Calculated properties

## Pt2GeSi (Pmc21)
PBE results
unit cell volume: 130.7 Å³
number of formula units Z: 2

## HoRh2Ge2 (I4/mmm)
r²SCAN results
unit cell volume: 172.2 Å³
number of atoms in the cell: 10

## IrAg2In3 (P2/m)
HSE12s results
unit cell volume (6 atoms): 115.0 Å³

## Na2Cu4In3 (C2/m)
r²SCAN results
unit cell volume (18 atoms): 320.8 Å³
volume per atom: 17.82 Å³

## Ba3SrSb2 (Immm)
optB88-vdW results
unit cell volume: 516.1 Å³
number of formula units Z: 2

## C18H16S2 (P21/c)
r2SCAN+rVV10 results
unit cell volume (Z = 2): 697.2 Å³
volume per atom: 9.684 Å³

## Ca2CdSb2 (Pnma)
r²SCAN results
unit cell volume: 599.7 Å³
number of formula units Z: 4

## Cr3N2 (R-3c)
PBEsol results
unit cell volume (hexagonal axes): 264.6 Å³
number of formula units Z: 6

## ScVO3 (Ibca)
r²SCAN results
unit cell volume: 886.4 Å³
number of atoms in the cell: 80
volume per atom: 11.08 Å³

## ScSb3SeTe5 (Pm)
r2SCAN+D3(BJ) results
unit cell volume: 314.4 Å³
number of formula units Z: 1

## In (Im-3m)
r²SCAN results
unit cell volume (2 atoms): 53.44 Å³

## LaPd2Si (Pnma)
r²SCAN results
unit cell volume (Z = 4): 308.6 Å³
volume per atom: 19.29 Å³

## SnSi2Ge (Cm)
GFN1-xTB (tight binding) results
unit cell volume: 396.0 Å³
number of formula units Z: 4

## B6P (R-3m)
rev-vdW-DF2 results
unit cell volume (hexagonal axes, 42 atoms): 367.1 Å³

## Er2LuC2 (P3m1)
r²SCAN results
unit cell volume (20 atoms): 383.8 Å³

## Rh5Ni (P4/mmm)
r2SCAN-L results
unit cell volume: 81.08 Å³
number of atoms in the cell: 6

## Ge4S7Se (R3m)
PBEsol results
unit cell volume (hexagonal axes): 702.0 Å³
number of atoms in the cell: 36
volume per atom: 19.50 Å³

## GaVO2 (R-3m)
r²SCAN results
unit cell volume (hexagonal axes, 12 atoms): 134.8 Å³

## YPtGe (F-43m)
MACE-MPA-0 (machine-learned potential) results
unit cell volume (12 atoms): 266.2 Å³

## Sc2MgAu3 (P4/mmm)
r²SCAN results
unit cell volume: 113.0 Å³
number of atoms in the cell: 6
volume per atom: 18.84 Å³

## Li2CuP (P63/mmc)
optB86b-vdW results
unit cell volume: 107.2 Å³
number of formula units Z: 2

## HfSn7B4N4 (Cm)
PET-OMat-S (machine-learned potential) results
unit cell volume (Z = 2): 551.9 Å³

## In3Ga2Al3P8 (Cm)
r²SCAN results
unit cell volume (32 atoms): 711.6 Å³

## CsHS2O7 (P-1)
r2SCAN+rVV10 results
unit cell volume (Z = 2): 331.8 Å³

## MgPd2Ga (P4/mmm)
HISS results
remark: doubtful: it relaxed to a cell whose proportions differ from the given one's by over 8%
unit cell volume (Z = 1): 59.47 Å³
volume per atom: 14.87 Å³

## ScIrCoIn (I-4m2)
HSE12s results
unit cell volume (Z = 2): 125.0 Å³
volume per atom: 15.63 Å³

## Sc4Mg3Co2 (P2/m)
r²SCAN results
unit cell volume (9 atoms): 184.5 Å³

## PaAl4 (Imma)
r²SCAN results
unit cell volume (Z = 4): 377.6 Å³

## Ca3LaNi8 (R3m)
r²SCAN results
unit cell volume (hexagonal axes, Z = 3): 551.2 Å³

## MgNbCo2 (P4/mmm)
SevenNet-l3i5 (machine-learned potential) results
unit cell volume (4 atoms): 58.02 Å³
volume per atom: 14.50 Å³

## Nb2Rh2B3 (Pc)
r²SCAN results
unit cell volume (Z = 4): 316.7 Å³

## orthorhombic platinum monogermanide
r²SCAN results
unit cell volume: 131.3 Å³
number of atoms in the cell: 8